{"compound": "RbTaSi3O9", "space_group": "P-6c2", "method": "r²SCAN shifted to the HSE06 gap", "n_∞": 1.65, "optical permittivity ε_opt": 2.73, "refractive index n (λ = 589 nm)": 1.67, "long-wavelength Δn": 0.025, "birefringence at 589 nm": 0.029, "V_d": 50}
{"compound": "tetragonal Cl6K2Re", "space_group": "P4/mnc", "method": "r²SCAN+rVV10 shifted to the HSE06 gap", "n_∞": 1.86, "optical permittivity ε_opt": 3.44, "refractive index n (λ = 589 nm)": 1.91, "long-wavelength Δn": 0.005, "birefringence at 589 nm": 0.011, "V_d": 18}
{"compound": "monoclinic FeO7P2Rb", "space_group": "P2_1/c", "method": "r²SCAN+U shifted to the HSE06 gap", "n_∞": 1.68, "optical permittivity ε_opt": 2.81, "refractive index n (λ = 589 nm)": 1.71, "long-wavelength Δn": 0.029, "birefringence at 589 nm": 0.035, "V_d": 28}
{"compound": "triclinic Bi14O24W", "space_group": "P1", "method": "r²SCAN shifted to the HSE06 gap+SOC", "n_∞": 2.31, "optical permittivity ε_opt": 5.33, "refractive index n (λ = 589 nm)": 2.42, "long-wavelength Δn": 0.017, "birefringence at 589 nm": 0.019, "V_d": 15}
{"compound": "olivine GeNaO4Yb", "method": "r²SCAN shifted to the HSE06 gap", "n_∞": 1.65, "optical permittivity ε_opt": 2.71, "refractive index n (λ = 589 nm)": 1.66, "long-wavelength Δn": 0.025, "birefringence at 589 nm": 0.026, "V_d": 73}
{"compound": "cubic AgAsCs2I6", "space_group": "Fm-3m", "method": "r²SCAN+rVV10 shifted to the HSE06 gap", "n_∞": 2.80, "optical permittivity ε_opt": 7.87, "refractive index n (λ = 589 nm)": 4.06, "direct absorption onset at α = 1 μm⁻¹ [eV]": 1.79, "calculated onset–gap separation (E_onset − E_gap) [eV]": 1.01, "direct absorption onset at α = 10 μm⁻¹ [eV]": 1.96}
{"compound": "tetragonal NiO6V2", "space_group": "P4_2/mnm", "method": "r²SCAN+U shifted to the HSE06 gap", "n_∞": 3.15, "optical permittivity ε_opt": 9.94, "refractive index n (λ = 589 nm)": 3.96, "long-wavelength Δn": 0.036, "birefringence at 589 nm": 0.139, "direct absorption onset at α = 1 μm⁻¹ [eV]": 1.63}
{"compound": "monoclinic C8H10N6O5", "space_group": "P2_1", "method": "r²SCAN+rVV10 shifted to the HSE06 gap", "n_∞": 1.78, "optical permittivity ε_opt": 3.18, "refractive index n (λ = 589 nm)": 1.86, "long-wavelength Δn": 0.125, "birefringence at 589 nm": 0.166, "V_d": 11}
{"compound": "Sc2(SeO4)3", "space_group": "P21/c", "method": "r²SCAN shifted to the HSE06 gap", "n_∞": 1.70, "optical permittivity ε_opt": 2.89, "refractive index n (λ = 589 nm)": 1.72, "long-wavelength Δn": 0.004, "birefringence at 589 nm": 0.004, "V_d": 47}
{"compound": "rhombohedral Br6Na2RbSb", "space_group": "R3", "method": "r²SCAN+rVV10 shifted to the HSE06 gap", "n_∞": 1.94, "optical permittivity ε_opt": 3.78, "refractive index n (λ = 589 nm)": 2.04, "long-wavelength Δn": 0.005, "birefringence at 589 nm": 0.010, "V_d": 13}
{"compound": "triclinic Cl8CsH2Ta", "space_group": "P-1", "method": "r²SCAN+rVV10 shifted to the HSE06 gap", "n_∞": 1.84, "optical permittivity ε_opt": 3.38, "refractive index n (λ = 589 nm)": 1.90, "long-wavelength Δn": 0.069, "birefringence at 589 nm": 0.075, "V_d": 19}
{"compound": "rhombohedral CdO6Rb2Se2", "space_group": "R-3m", "method": "r²SCAN shifted to the HSE06 gap", "n_∞": 1.77, "optical permittivity ε_opt": 3.14, "refractive index n (λ = 589 nm)": 1.80, "long-wavelength Δn": 0.132, "birefringence at 589 nm": 0.143, "V_d": 41}